Simulation summary

## AcScO3 in #62
DFT-r2SCAN results
total magnetic moment: 0.00 μB/formula unit

## TiWO4 in #65
r²SCAN+U results
total magnetic moment: 0.00 μB/formula unit

## Mg2ZnN2 in #15
DFT-HSE06 results
total magnetic moment: 0.00 μB/formula unit

## NiGaAlO4 in #74
r²SCAN+U+rVV10 results
total magnetic moment: 0.00 μB/formula unit

## cerium tetraboride in #127
DFT-PBEsol results
total magnetic moment: 0.00 μB/formula unit

## LiMgGeO2(BO3) in #55
r²SCAN+rVV10 results
total magnetic moment: 0.00 μB/formula unit

## boron sulfide in #167
DFT-r2SCAN results
total magnetic moment: 0.00 μB/formula unit

## LaBi3O4Br4 in #12
r²SCAN+rVV10 results
total magnetic moment: 0.00 μB/formula unit

## Mo2Mn in #139
TPSS results
remark: not the ground state
total magnetic moment: 1.71 μB/formula unit

## Na3TeO3F3 in R3
r²SCAN+rVV10 results
total magnetic moment: 0.00 μB/formula unit

## Sc5Cr2B2C5 in Cmmm
DFT-PBE results
total magnetic moment: 0.00 μB/formula unit

## TlLuO2 in #166
DFT-r2SCAN results
total magnetic moment: 0.00 μB/formula unit